Calculated properties

According to r²SCAN, Nb5Fe4Si4 (space group I4/m) has an incompressibility of 192 GPa. According to r²SCAN, NbRh (space group No. 10) has an incompressibility of 231 GPa.